First-principles data

Q: What does r²SCAN give for Li2W2O7 (space group No. 2) (evaluated at temperature T = 300 K)?
A: The lattice contribution to the thermal conductivity along a within one grain of size 100 nm is 4.0 W/(m·K), the lattice thermal conductivity along the b axis within a single 100 nm grain is 1.9 W/(m·K) and the intragrain lattice thermal conductivity along c for a grain size of 100 nm is 2.6 W/(m·K).

Task: estimate the r²SCAN result for ordered Sn0.5Ge0.5O2 (space group No. 65) (evaluated at temperature T = 600 K).
Answer: lattice contribution to the thermal conductivity along a within one grain of size 100 nm 10 W/(m·K), lattice thermal conductivity along the b axis within a single 100 nm grain 8.2 W/(m·K) and intragrain lattice thermal conductivity along c for a grain size of 100 nm 13 W/(m·K)